Simulation summary

r²SCANh run on Na3Bi2(BO3)3 (P21/c) finished: formation energy = -2.06 eV/atom
rVV10 run on MoS3 (Pnma) finished: lowest optical phonon at the zone centre (negative if imaginary) = 36.58 cm⁻¹
r²SCAN run on Sc(HPO4)(H2PO4)·H2O (P21/c) finished: elastic constant (C44) = 28.2 GPa, elastic constant (C55) = 24.8 GPa, elastic constant (C66) = 15.8 GPa, elastic constant (C15) = -4.1 GPa, elastic constant (C25) = -8.3 GPa, elastic constant (C35) = 3.3 GPa
HSE06, as a correction to r²SCAN+rVV10 run on 2H-AlP, (10-10) surface plane, against: water finished: surface ionisation energy by HSE06 = 6.13 eV, surface electron affinity by HSE06 = 3.47 eV
HSE run on amorphous Al0.65Si0.35OxNy (N/(N+O) = 0.12) (remark: a learned potential made the glass) finished: calculated gap with tail states = 4.624 eV
r²SCAN+U+rVV10 run on Mn2BiKCl8 (P-1) finished: volume = 27.1 Å³/atom
r²SCAN run on ordered Cd0.75Zn0.25O (Pmn21) (remark: without LO-TO splitting) finished: highest zone-center phonon frequency = 513 cm-1
r²SCAN and r²SCAN+rVV10 run on Te2SO7 (Pmn21) (remark: signs depend on the cell's orientation) finished: Pockels coefficient (r33) = 8.32 pm/V, Pockels coefficient (r51) = 7.04 pm/V, Pockels coefficient (r13) = 2.93 pm/V, Pockels coefficient (r23) = -0.35 pm/V, Pockels coefficient (r42) = 0.24 pm/V
r²SCAN run on ordered GaTa0.5Nb1.5O6 (Cmmm), (011) surface plane finished: surface energy = 1.01 J/m2
r²SCAN+U run on Sc3NpB4O12 (R3) finished: other spins edge below the valence band top = 2.01 eV, other spins edge above the conduction band bottom = 0.25 eV
r²SCAN run on CoMg3La (P21/m) finished: elastic constant (C44) = 12.8 GPa, elastic constant (C55) = 17.1 GPa, elastic constant (C66) = 29.8 GPa, elastic constant (C15) = 8.0 GPa, elastic constant (C25) = -0.4 GPa, elastic constant (C35) = -7.4 GPa
r²SCAN run on AlMgCa (Imma), (100) surface plane finished: surface energy = 0.90 J/m2
PET-MAD-S 1.6 (machine-learned potential) run on 2H-InAs, +2% uniaxial strain along [11-20] finished: lowest optical phonon at the zone centre (negative if imaginary) = 44.30 cm⁻¹
r²SCAN run on AgBS2 (P21) finished: nearest neighbours (B–S) = 1.78 Å, nearest neighbours (Ag–S) = 2.50 Å
r²SCAN run on Pt5HfGe (P4/mmm) finished: permittivity at 633 nm (ε1) = 19, permittivity at 633 nm (ε2) = 39
GGA-PBEsol run on Ga3CoZr2 (P63/mmc), (10-10) surface plane, 4.5 Å film finished: surface energy = 1.76 J/m2
r²SCAN run on V2TiO7 (Pa-3) finished: volume = 15.7 Å³/atom
r²SCAN+rVV10 run on tetragonal TaRu(111)/B1 KF(100) stack (remark: this method failed a lab check: work of separation) finished: work of separation = 0.940 J/m²
r²SCAN run on HfMoAg (P4/nmm) finished: nearest neighbours (Mo–Mo) = 2.77 Å, nearest neighbours (Ag–Ag) = 2.81 Å, nearest neighbours (Hf–Mo) = 2.87 Å
r²SCAN run on Al4PtCo3 (P4/mmm) finished: states at Fermi level with spin-orbit coupling = 0.24 per eV per atom, cohesive energy with spin-orbit coupling = 4.82 eV/atom
r²SCAN-L run on InNiPd (P4/nmm) finished: formation energy = -0.21 eV/atom
r²SCAN run on ZnZr2B2 (Cmmm) finished: mean Bader basin volume (Zr) = 13.6 Å³, mean Bader basin volume (Zn) = 18.7 Å³, mean Bader basin volume (B) = 11.0 Å³
r²SCAN+rVV10 run on Mo3Se3I (R-3) finished: volume = 22.6 Å³/atom
GW (G0W0@r²SCAN) run on AlAgSeS (I212121) finished: calculated least direct gap = 3.04 eV, quasiparticle weight at valence top = 0.77, quasiparticle weight at conduction bottom = 0.81, calculated band gap with spin-orbit coupling = 2.96 eV, calculated least direct gap with spin-orbit coupling = 3.02 eV